Simulation summary

La4 P1 Rh1 S2 (P2/m) by r²SCAN+rVV10 → electric field gradient Vzz at Rh 8.08 ×10²¹ V/m², EFG asymmetry parameter η at the Rh site 0.08, electric field gradient Vzz at P 1.13 ×10²¹ V/m², EFG asymmetry parameter η at the P site 0.80
Ti3Tc on amorphous ZrO2 by r2SCAN (remark: a learned potential made the glass) → metal work function after separation from the dielectric 3.643 eV, unrelaxed work of separation 4.208 J/m^2